With r²SCAN and r²SCAN+rVV10, we obtain for Cd1 Cl1 H1 O1 in P6_3mc (remark: signs depend on the cell's orientation) a Pockels coefficient r33 of -5.78 pm/V, a Pockels coefficient r51 of 0.82 pm/V and a Pockels coefficient r13 of 0.05 pm/V. Calculations on the 119Sn Mössbauer parameters of Co2 Pd1 Sn4 in R-3m with DFT (r2SCAN) yield an average Mössbauer isomer shift (IS) referenced to CaSnO3 or SnO2 of 1.85 mm/s. With r²SCAN with HSE06 band edges, we obtain for the Sn vacancy (VSn) in half-Heusler HfNiSn (in the growth that favours it most) (remark: further charges may be stable) a defect formation energy with EF halfway between the VBM and CBM of 4.11 eV. Calculations on a rhombohedral In6WO12(0001)/cubic Mg2Sn(111) stack with r²SCAN+rVV10 yield an ideal work of separation of 1.00 J m⁻², a shortest film–substrate distance of 1.96 Å and an interfacial dipole energy of 0.69 eV. Calculations on Sr8Ag2Ge in Cm with DFT (r2SCAN) yield an E_coh of 2.36 eV per atom and a density of 3.55 g/cm³. Calculations on NbAgCu4 in F-43m with hybrid DFT (HSE06) yield a bulk modulus K of 149 GPa. Calculations on the neutral Ta vacancy (VTa) in Ni1 O4 Ta1 in I4_1md (36-atom cell) with HISS (remark: doubtful) yield a theoretical largest gap near EF of 1.025 eV, a theoretical energy gap between occupied and unoccupied states of 1.025 eV, a total spin moment per cell of 5 μ_B and a maximum atom-resolved spin moment of 1.214 μ_B. Calculations on GeSbP in Pm with r²SCAN+rVV10 yield an E above hull of 82 meV atom⁻¹, an E_coh of 3.40 eV per atom, a density of 4.90 g/cm³ and a DFT+SOC formation energy of 0.070 eV per atom. With DFT (r2SCAN), we obtain for IrPtGe4 in I41/amd an average volume per atom of 17.6 Å^3/atom. With DFT (r2SCAN), we obtain for Al1 Ru3 Y2 in R-3m a Vzz(Y) of 0.00 ×10²¹ V/m², a Vzz(Ru) of -6.74 ×10²¹ V/m², an EFG asymmetry (Ru) of 0.95, a Ru quadrupolar coupling magnitude of 74.9 MHz, a highest Ru NQR frequency of 20.0 MHz and a Vzz(Al) of -2.52 ×10²¹ V/m². Calculations on NbPt9Ga2 in P4/mmm with DFT (r2SCAN) yield a Fermi-level density of states g(EF) in the presence of SOC of 0.40 per eV per atom. With r²SCAN with HSE06 band edges, we obtain for a Te substitutional on Sb (TeSb) in Cu3 Sb1 Se3 in Pnma (in the growth that favours it most) (remark: further charges may be stable) a formation energy (charge +1, Fermi level at VBM) of 0.81 eV and a formation energy (charge -1, Fermi level at VBM) of 1.76 eV. Calculations on a (11-20)-oriented surface of Al1 Co1 in P3m1 (8.0 Å film) with r²SCAN+rVV10 yield a magnetic moment of 0.71 μB per atom. With DFT (r2SCAN), we obtain for Fe1 Mn1 Sb1 in Pnma a partial DOS of Mn 3d states at EF per eV and Mn atom of 0.21, a partial DOS of Fe 3d states at EF per eV and Fe atom of 0.43, a partial DOS of Sb 5s states at EF per eV and Sb atom of 0.012 and a partial DOS of Sb 5p states at EF per eV and Sb atom of 0.20. With r²SCAN with HSE06 band edges, we obtain for a substitutional P impurity (PSi) in hexagonal diamond Si in P6_3/mmc (in the growth that favours it most) a defect formation energy with EF halfway between the VBM and CBM of 0.42 eV. With r²SCAN+U, we obtain for Fe3 O5 in P2_1/c an average volume per atom of 12.5 Å^3/atom. With r²SCAN+rVV10, we obtain for Cl4 Li1 Na2 Rb1 in Cmcm a formation enthalpy of -2.16 eV per atom. Calculations on a (001)-oriented surface of Au2 Ca5 in C2/c (outermost layer CaAu, subsurface Ca) with DFT (r2SCAN) yield an outward displacement of the outermost Au atoms relative to the slab centre of -0.29 Å and an outward displacement of the outermost Ca atoms relative to the slab centre of -0.08 Å. With r²SCAN+rVV10, we obtain for Br6 K3 Sc1 in P2_1/c a Vzz(Sc) of 0.50 ×10²¹ V/m², an EFG asymmetry (Sc) of 0.22, a Sc quadrupolar coupling magnitude of 2.68 MHz and a highest Sc NQR frequency of 0.572 MHz. Calculations on a (10-12)-oriented surface of Ba1 O3 Sr2 in P-3m1 with DFT (r2SCAN) yield a VBM depth below vacuum of 3.56 eV. Calculations on P-3m1 Ca(OH)2(0001) on Fm-3m Pt(111), which rearranged with r²SCAN+rVV10 (remark: an idealized interface; this method failed its lab check) yield an inverse interfacial capacitance density including ionic relaxation of -6.2 m²/F and an extra SiO₂-equivalent thickness with electronic and lattice screening of -2.1 Å. Calculations on Al1 P1 S1 Si1 in P3m1 with r²SCAN+rVV10 yield an elastic modulus c11 of 148 GPa, an elastic modulus c12 of 32.8 GPa, an elastic modulus c13 of 10.8 GPa, an elastic modulus c33 of 29.3 GPa, an elastic modulus c44 of 7.1 GPa and an elastic modulus c14 of -4.3 GPa. Calculations on K2 P2 Pt1 in Cmcm with DFT (r2SCAN) (remark: doubtful) yield an orientationally averaged effective hole mass (harmonic average) of 0.476 m_e. With DFT (r2SCAN), we obtain for B1 Ga1 H3 K1 O10 P2 in C2/c (remark: has imaginary modes; without LO-TO splitting) a highest phonon wavenumber at q = 0 (without LO–TO splitting) of 3625 cm-1.